PBEsol+DMFT predicts that PbNbO₃ [Pm3̄m] has a linear specific heat coefficient γ of 5.865 mJ/(mol K²).

PBEsol+DMFT gives a (100) slab of Pd₈Au₂Te [C2/m] (d_slab = 6.9 Å) a linear specific heat coefficient γ of 13.50 mJ/(mol K²).

PBEsol+DMFT predicts that Mo₃Co₃Cu [R3m] (under 4 GPa) has a linear specific heat coefficient γ of 27.370 mJ/(mol K²).

PBEsol+DMFT gives a (100) slab of CaNi₂SiAs [I4mm] (d_slab = 6.0 Å) a linear specific heat coefficient γ of 8.560 mJ/(mol K²).

PBEsol+DMFT gives Y3NiCd2 [P-3m1] (on the lattice of Y3PtCd2) a linear specific heat coefficient γ of 10.308 mJ/(mol K²).

PBEsol+DMFT gives Zr₂CrMnCo₂ [Cmcm] ((100)-plane biaxial strain: +3%) a linear specific heat coefficient γ of 51.552 mJ/(mol K²).

PBEsol+DMFT gives MgLaRh₄ [F4̄3m] a linear specific heat coefficient γ of 13.626 mJ/(mol K²).

PBEsol+DMFT gives Ti₃Zn₂O [P4₁32] a linear specific heat coefficient γ of 21.378 mJ/(mol K²).

PBEsol+DMFT gives YTiPt2 [P4/mmm] (on the lattice of YHfPt2) a linear specific heat coefficient γ of 8.028 mJ/(mol K²).

PBEsol+DMFT predicts that Ta₃W₂Mo [P4/mmm] has a linear specific heat coefficient γ of 11.016 mJ/(mol K²).

PBEsol+DMFT gives La₂Ir₃RhGe₄ [P4̄m2] (under 20 GPa) a linear specific heat coefficient γ of 14.31 mJ/(mol K²).

PBEsol+DMFT gives Sc₂Ni₂Zn [Immm] (under 4 GPa) a linear specific heat coefficient γ of 7.765 mJ/(mol K²).